Within r²SCAN+SOC, La2MgO6Pd (R-3) is found to have a spin splitting ΔEVB of 0.00 meV, a valence-band spin-splitting coefficient α of 0.00 eV Å, a SOC-induced conduction-band spin splitting of 0.00 meV and a k-linear conduction-band spin-splitting coefficient of 0.00 eV Å. C7H12NO5P (P-1) was studied in r²SCAN+SOC, where its spin splitting ΔEVB equals 0.00 meV, its valence-band spin-splitting coefficient α equals 0.00 eV Å, its SOC-induced conduction-band spin splitting equals 0.00 meV and its k-linear conduction-band spin-splitting coefficient equals 0.00 eV Å. Within r²SCAN+SOC, Cs3F8Rb3Zn (R-3m) is found to have a spin splitting ΔEVB of 0.00 meV, a valence-band spin-splitting coefficient α of 0.00 eV Å, a SOC-induced conduction-band spin splitting of 0.00 meV and a k-linear conduction-band spin-splitting coefficient of 0.00 eV Å. Within r²SCAN+SOC, ClF2LiPb (Cmcm) is found to have a spin splitting ΔEVB of 0.00 meV, a valence-band spin-splitting coefficient α of 0.00 eV Å, a SOC-induced conduction-band spin splitting of 0.00 meV and a k-linear conduction-band spin-splitting coefficient of 0.00 eV Å. CaCl8Cs3Rb3 (R-3m) was studied in r²SCAN+SOC, where its spin splitting ΔEVB equals 0.00 meV, its valence-band spin-splitting coefficient α equals 0.00 eV Å, its SOC-induced conduction-band spin splitting equals 0.00 meV and its k-linear conduction-band spin-splitting coefficient equals 0.00 eV Å. Within r²SCAN+SOC, C17H12N2O3 (Cc) is found to have a spin splitting ΔEVB of 0.00 meV and a SOC-induced conduction-band spin splitting of 0.00 meV. C15H17BrO3S (P-1) was studied in r²SCAN+SOC, where its spin splitting ΔEVB equals 0.00 meV, its valence-band spin-splitting coefficient α equals 0.00 eV Å, its SOC-induced conduction-band spin splitting equals 0.00 meV and its k-linear conduction-band spin-splitting coefficient equals 0.00 eV Å. Within r²SCAN+SOC, C12H14Br2CdN2 (P2_1/c) is found to have a spin splitting ΔEVB of 0.00 meV, a valence-band spin-splitting coefficient α of 0.00 eV Å, a SOC-induced conduction-band spin splitting of 0.00 meV and a k-linear conduction-band spin-splitting coefficient of 0.00 eV Å. Within r²SCAN+SOC, kyanite-type Al2GeO5 (P-1) is found to have a spin splitting ΔEVB of 0.00 meV, a valence-band spin-splitting coefficient α of 0.00 eV Å, a SOC-induced conduction-band spin splitting of 0.00 meV and a k-linear conduction-band spin-splitting coefficient of 0.00 eV Å. C6H6KLiO7 (P-1) was studied in r²SCAN+SOC, where its spin splitting ΔEVB equals 0.00 meV, its valence-band spin-splitting coefficient α equals 0.00 eV Å, its SOC-induced conduction-band spin splitting equals 0.00 meV and its k-linear conduction-band spin-splitting coefficient equals 0.00 eV Å. O6TeTl6 (R-3) was studied in r²SCAN+SOC, where its spin splitting ΔEVB equals 0.00 meV, its valence-band spin-splitting coefficient α equals 0.00 eV Å, its SOC-induced conduction-band spin splitting equals 0.00 meV and its k-linear conduction-band spin-splitting coefficient equals 0.00 eV Å. K2Ni(C4O2S2)2·2H2O (P2_1/c) was studied in r²SCAN+SOC, where its spin splitting ΔEVB equals 0.00 meV, its valence-band spin-splitting coefficient α equals 0.00 eV Å, its SOC-induced conduction-band spin splitting equals 0.00 meV and its k-linear conduction-band spin-splitting coefficient equals 0.00 eV Å. Within r²SCAN+SOC, K2S2SeTi (Cmcm) is found to have a spin splitting ΔEVB of 0.00 meV, a valence-band spin-splitting coefficient α of 0.00 eV Å, a SOC-induced conduction-band spin splitting of 0.00 meV and a k-linear conduction-band spin-splitting coefficient of 0.00 eV Å. Within r²SCAN+SOC, F6GaPa (Fm-3m) is found to have a spin splitting ΔEVB of 0.00 meV, a valence-band spin-splitting coefficient α of 0.00 eV Å, a SOC-induced conduction-band spin splitting of 0.00 meV and a k-linear conduction-band spin-splitting coefficient of 0.00 eV Å. Cu2ZnSiSe2S2 (C2) was studied in r²SCAN+SOC, where its spin splitting ΔEVB equals 0.00 meV, its valence-band spin-splitting coefficient α equals 0.08 eV Å, its SOC-induced conduction-band spin splitting equals 0.00 meV and its k-linear conduction-band spin-splitting coefficient equals 0.09 eV Å. GeK2MgSe4 (I-42m) was studied in r²SCAN+SOC, where its spin splitting ΔEVB equals 0.00 meV and its SOC-induced conduction-band spin splitting equals 0.00 meV. Within r²SCAN+SOC, Na3TeF (Pm-3m) is found to have a spin splitting ΔEVB of 0.00 meV, a valence-band spin-splitting coefficient α of 0.00 eV Å, a SOC-induced conduction-band spin splitting of 0.00 meV and a k-linear conduction-band spin-splitting coefficient of 0.00 eV Å. Within r²SCAN+SOC, Mg2O8Te3 (C2/c) is found to have a spin splitting ΔEVB of 0.00 meV, a valence-band spin-splitting coefficient α of 0.00 eV Å, a SOC-induced conduction-band spin splitting of 0.00 meV and a k-linear conduction-band spin-splitting coefficient of 0.00 eV Å. Ac2CN2O2 (P-3m1) was studied in r²SCAN+SOC, where its spin splitting ΔEVB equals 0.00 meV, its valence-band spin-splitting coefficient α equals 0.00 eV Å, its SOC-induced conduction-band spin splitting equals 0.00 meV and its k-linear conduction-band spin-splitting coefficient equals 0.00 eV Å. Within r²SCAN+SOC, C5H12Br3Cu2N (P-1) is found to have a spin splitting ΔEVB of 0.00 meV, a valence-band spin-splitting coefficient α of 0.00 eV Å, a SOC-induced conduction-band spin splitting of 0.00 meV and a k-linear conduction-band spin-splitting coefficient of 0.00 eV Å. Within r²SCAN+SOC, C15H11NO (P-1) is found to have a spin splitting ΔEVB of 0.00 meV, a valence-band spin-splitting coefficient α of 0.00 eV Å, a SOC-induced conduction-band spin splitting of 0.00 meV and a k-linear conduction-band spin-splitting coefficient of 0.00 eV Å. Ag2TiTe3 (C2/m) was studied in r²SCAN+SOC, where its spin splitting ΔEVB equals 0.00 meV, its valence-band spin-splitting coefficient α equals 0.00 eV Å, its SOC-induced conduction-band spin splitting equals 0.00 meV and its k-linear conduction-band spin-splitting coefficient equals 0.00 eV Å. F2Hg3Se2 (I2_13) was studied in r²SCAN+SOC, where its spin splitting ΔEVB equals 21 meV, its valence-band spin-splitting coefficient α equals 0.15 eV Å and its SOC-induced conduction-band spin splitting equals 0.00 meV. Within r²SCAN+SOC, CaO3Zr (R-3) is found to have a spin splitting ΔEVB of 0.00 meV, a valence-band spin-splitting coefficient α of 0.00 eV Å, a SOC-induced conduction-band spin splitting of 0.00 meV and a k-linear conduction-band spin-splitting coefficient of 0.00 eV Å. KO9Si3Ta (P-6c2) was studied in r²SCAN+SOC, where its spin splitting ΔEVB equals 0.00 meV, its conduction-band split-off energy equals 0.18 eV and its SOC-induced conduction-band spin splitting equals 23 meV. Within r²SCAN+SOC, Br6HgK2Pb (R3) is found to have a spin splitting ΔEVB of 0.00 meV, a valence-band spin-splitting coefficient α of 0.08 eV Å, a SOC-induced conduction-band spin splitting of 0.00 meV and a k-linear conduction-band spin-splitting coefficient of 0.09 eV Å. B6CdO18Pb8 (R-3) was studied in r²SCAN+SOC, where its spin splitting ΔEVB equals 0.00 meV, its valence-band spin-splitting coefficient α equals 0.00 eV Å, its SOC-induced conduction-band spin splitting equals 0.00 meV and its k-linear conduction-band spin-splitting coefficient equals 0.00 eV Å. Ba4S11Sb2Si (Cmc2_1) was studied in r²SCAN+SOC, where its spin splitting ΔEVB equals 0.00 meV and its SOC-induced conduction-band spin splitting equals 4 meV. Within r²SCAN+SOC, C9H14ClN3O3 (P2_1) is found to have a spin splitting ΔEVB of 3 meV and a SOC-induced conduction-band spin splitting of 0.00 meV. Within r²SCAN+SOC, HNa2O4P (P2_1/c) is found to have a spin splitting ΔEVB of 0.00 meV, a valence-band spin-splitting coefficient α of 0.00 eV Å, a SOC-induced conduction-band spin splitting of 0.00 meV and a k-linear conduction-band spin-splitting coefficient of 0.00 eV Å. Within r²SCAN+SOC, Mg2ScPaS6 (R3) is found to have a spin splitting ΔEVB of 76 meV, a SOC-induced conduction-band spin splitting of 22 meV and a k-linear conduction-band spin-splitting coefficient of 0.12 eV Å. Within r²SCAN+SOC, H6LiMgRh (P-43m) is found to have a spin splitting ΔEVB of 1 meV, a conduction-band split-off energy of 0.00 eV and a SOC-induced conduction-band spin splitting of 0.00 meV.